DFT results

Compound	Symmetry	Functional	Modulus of rigidity (G) [GPa]	E-modulus [GPa]
Zr₃AuS	Cmcm, orthorhombic	r2SCAN	45	121